First-principles data

DFT-LDA gives rhombohedral double perovskite Ba2BiTaO6 a formation energy of -2.87 eV/atom. r2SCAN meta-GGA gives trigonal ScZrTi (space group No. 164) a formation energy of 0.08 eV/atom. r2SCAN meta-GGA predicts that hexagonal La2MgPd3Be12 (space group No. 191) has a formation energy of -0.22 eV/atom. r2SCAN meta-GGA predicts that tetragonal HfZrSn (space group No. 129) has a formation energy of -0.45 eV/atom.